DFT results

* C9H20N2O4 (space group Cmc21): r2SCAN + spin-orbit coupling spin splitting ΔEVB 0.00 meV, conduction-electron spin splitting 0.00 meV
* RbLi6TaO6 (space group R-3m, No. 166): r2SCAN + spin-orbit coupling spin splitting ΔEVB 0.00 meV, α (VB spin splitting) 0.00 eV Å, conduction-electron spin splitting 0.00 meV, conduction-band spin-splitting coefficient α 0.00 eV Å